Computed values

Q: What does MACE-MPA-0+D3(BJ) (machine-learned potential) give for Hf$_2$PtS$_2$Se$_4$ (Cm) (ε_[001] = +2%, uniaxial)?
A: The V/N is 22.4 A^3/atom.

Q: What does DFT-HSE06 give for HfTi$_3$Ga$_4$Sb$_4$ (hafnium titanium gallium antimonide) (I4mm)?
A: The V/N is 19.7 A^3/atom.

Task: estimate the DFT-HSE06 result for TlTeS (P1) (biaxially strained by +1.5% in the (001) plane).
Answer: V/N 33.3 A^3/atom

Task: estimate the SevenNet-l3i5 (machine-learned potential) result for Pt$_4$Ni$_5$ intermetallic (I4/mmm) (biaxially strained by +0.8% in the (001) plane).
Answer: V/N 13.2 A^3/atom

Q: What does DFT-r2SCAN give for Ag3Cu (Pm-3m)?
A: The V/N is 15.9 A^3/atom.

Q: What does DFT-r2SCAN give for Rh3Pt5 (P4/mmm)?
A: The V/N is 14.8 A^3/atom.

Q: What does DFT-r2SCAN give for Ir4CoPtNi2 (P-4m2) (1 + 1 superlattice)?
A: The V/N is 13.0 A^3/atom.

Task: estimate the optPBE-vdW result for Ti$_3$Cu$_2$ intermetallic (I4/mmm).
Answer: V/N 15.1 A^3/atom

Q: What does r2SCAN+U give for Rb2KCeBr6 (P21/c)?
A: The V/N is 39.6 A^3/atom.

Q: What does DFT-r2SCAN give for LaPt8As2 (C2/m)?
A: The V/N is 17.3 A^3/atom.

Q: What does rigid-ion Morse (force field) give for Ba4SiGe3O12 (P1)?
A: The V/N is 17.3 A^3/atom.

Task: estimate the r2SCAN+U+rVV10 result for plumbojarosite (PbFe$_6$(SO$_4$)$_4$(OH)$_{12}$).
Answer: V/N 10.1 A^3/atom